First-principles data

Al13Au9Ca4 in P-6m2, no. 187 by DFT-r2SCAN -> plasma frequency 3.91 eV, rms Fermi velocity 5.80 ×10⁵ m/s, resistivity times mean free path 20.0 ×10⁻¹⁶ Ω m², lowest plasma frequency 2.77 eV, highest plasma frequency 5.52 eV, resistivity times mean free path along best axis 10.3 ×10⁻¹⁶ Ω m²
NiV3Zr2 in P63/mmc, no. 194 by DFT-r2SCAN -> volume 15.9 Å³/atom
GeH4 in I-43m, no. 217 by HSE06+D3 (remark: doubtful: two programs disagree under rev-vdW-DF2) -> lattice constant a 5.396 Å
FeInNpO6 in P42nm, no. 102 by r2SCAN+U -> effective density of valence states at 300 K 2.5e+21 per cm³, distance to the next valence band of its spin 0.00 eV, distance to the valence top of the other spin 0.34 eV
P63mc CdSe (11-20) on an Ia-3 In2O3 (100) substrate by r2SCAN+rVV10 -> shortest distance across 2.12 Å
MgMo2O8Zn in P2, no. 3 by DFT-r2SCAN -> calculated smallest direct gap 2.739 eV
Cs4NaO12Pu3 in I4/m, no. 87 by r2SCAN+U -> mean Bader basin volume (Cs) 29.5 Å³, mean Bader basin volume (Na) 9.7 Å³, mean Bader basin volume (Pu) 13.8 Å³, mean Bader basin volume (O) 14.7 Å³
InGa5TeSe5, neutral Se vacancy (site 1 of 5) in a sheet, 36-atom cell by DFT-r2SCAN (remark: doubtful) -> ionization energy 5.53 eV
Tl3Mn2ZrTe6 in C2/m by r2SCAN+rVV10 -> calculated band gap with spin-orbit coupling 0.00 eV
SrC2O2N2 in R3c, S on N's site, site 18b at 0.02 0.12 0.64, in equilibrium with the phases into which the crystal would decompose by r2SCAN with HSE06 band edges -> formation energy with Fermi level in mid gap 3.23 eV
amorphous Si0.58H0.42 (1.923 g/cm3) by r2SCAN with HSE06's shift (remark: a learned potential made the glass; this method failed a lab check: refractive index) -> refractive index at 633 nm 3.154
Al4BGaN6 in P3, no. 143, C-on-N substitution (site 1 of 4), on 1 of 18 sublattice sites by WC -> net spin moment of the cell 1 μB, largest spin moment on one atom 0.260 μB
Mg3N2 in P63/mmc by DFT-r2SCAN -> strongest infrared line 399 cm-1, strongest infrared line's intensity 1497 km/mol, total infrared intensity 3958 km/mol, highest polar longitudinal frequency 731 cm-1
CrMo4Nb in P4/mmm, no. 123 by DFT-r2SCAN -> magnetisation 0.087 T, spin polarisation at Fermi level -11 %
O3SrTe in P21/c, no. 14 by DFT-r2SCAN -> formation energy -2.11 eV/atom
ZnSn(BO3)2 in R-3 by r2SCAN shifted to the HSE06 gap -> refractive index at long wavelengths 1.80, electronic permittivity 3.25, refractive index at 589 nm 1.82, birefringence at long wavelengths 0.081, birefringence at 589 nm 0.085, Abbe number 57
CuFS2 in C2221, no. 20 by HSE06 + spin-orbit coupling -> undoped Seebeck coefficient (a, 300 K) -9 μV/K, undoped Seebeck coefficient (a, 600 K) -15 μV/K, undoped Seebeck coefficient (a, 900 K) -22 μV/K, undoped Seebeck coefficient (b, 300 K) 10 μV/K, undoped Seebeck coefficient (b, 600 K) 19 μV/K, undoped Seebeck coefficient (b, 900 K) 26 μV/K
Ga2In3P5 in C2, no. 5, neutral In vacancy defect (site 2 of 2), 30-atom supercell, referenced to the pure elements by DFT-HSE06 (remark: doubtful: it includes the strain energy of another functional's geometry) -> formation energy 4.92 eV
AgGa3Sc4 in P4/mmm, no. 123 by DFT-r2SCAN -> shear modulus 42.1 GPa, Young's modulus 109 GPa, Poisson ratio 0.29, density 5.42 g/cm³, hydrostatic bulk modulus 86.9 GPa, universal anisotropy index 2.0
GdB6/Si (001) stack by DFT-r2SCAN -> interface energy 1.31 J/m²
FeNi7 in P4/mmm, no. 123 by DFT-r2SCAN -> formation energy -0.06 eV/atom
Be5Mg6O24Si6Zn in P1, no. 1 by DFT-HSE06 -> calculated band gap 6.53 eV
crystalline TiZrN2 on amorphous Al2O3 with 2 O/nm² between them by DFT-r2SCAN (remark: a learned potential made the glass; this method failed its lab check) -> effective work function 4.303 eV
Al3AsP2 in Imm2, no. 44 by DFT (LDA) (remark: without LO-TO splitting) -> highest zone-center phonon frequency 437 cm-1